With r2SCAN, we obtain for Hf3Cu4Ge2 in P-62m an ε2^inter(0.5 eV) of 33, an ε2^inter(0.75 eV) of 30, an ε2^inter(1 eV) of 26, an ε2^inter(1.25 eV) of 20, an ε2^inter(1.5 eV) of 22 and an ε2^inter(2 eV) of 21.
Calculations on IrNi5 in Cmmm (-2.25% biaxial strain in the (010) plane, other dimensions held) with SevenNet-l3i5 (machine-learned potential) yield a lowest Γ-point phonon frequency excluding acoustic modes (imaginary reported as negative) of 140.6 cm⁻¹.
With r2SCAN, we obtain for V2Fe3Ge2 in R3m a phonon cut-off frequency ν_max of 398 cm⁻¹, a frequency of the highest longitudinal optical (LO) mode at the Γ point of 398 cm⁻¹, a phonon band centre of 245 cm⁻¹, a first-moment Debye temperature of 471 K, a largest gap in the phonon spectrum of 0 cm⁻¹ and a zero-point energy of 45.6 meV atom⁻¹.
Calculations on ZnCN2 in R-3m (temperature: 300) with Boltzmann equation in r²SCAN yield an avg. lattice thermal conductivity (LTC) at room temperature with the r2SCAN meta-GGA of 5 W/m-K, a lattice thermal conductivity along the least conductive direction at room temperature (BTE, r2SCAN) of 3.85 W/m-K, a κL,max/κL,min at room temperature (r2SCAN, BTE) of 1.94, a mean fractional phonon linewidth at room temperature from r²SCAN Boltzmann transport calculations of 6.69 % and a relative coherence contribution to the lattice thermal conductivity at room temperature (BTE, r2SCAN) of 11.07 %.
Calculations on Sr2Mg2Al15 in R-3m, No. 166 with r2SCAN yield a Drude plasma frequency of 4.94 eV, an RMS Fermi velocity of 6.80 ×10⁵ m/s, a figure of merit ρ0λ of 14.9 ×10⁻¹⁶ Ω m², an ωp,min of 4.68 eV, a largest principal value of ωp of 5.42 eV and a resistivity scaling figure of merit ρλ for the best axis of 12.9 ×10⁻¹⁶ Ω m².
With r2SCAN, we obtain for Ta2Ni5 in Ibam, No. 72 a nearest-neighbour spacing d(Ni–Ni) of 2.39 angstrom and a dNN(Ta–Ni) of 2.54 angstrom.
With r²SCAN+rVV10 with HSE06 band edges, we obtain for the SrTiO3 (110) [Pm-3m]/Si (110) [Fd-3m] heterojunction, lattice match 2 a valence band lineup (SrTiO3 measured from Si) of -3.03 eV and a conduction band lineup (SrTiO3 measured from Si) of -0.806 eV. As measured, the interface of Si with SrTiO3 has a valence band offset of 2 eV (Si's edge is the higher, film, epitaxial SrTiO3 on n-type Si(001), XPS) and a conduction band offset of 0 eV (in size, photoemission).
With r²SCAN+rVV10, we obtain for Cs3Dy2YS6 in C2/m an average electron effective mass of 0.48 m₀.